At the LAK level, B2 LuPd shows a magnetic moment per atom of 0.0 μ_B/atom.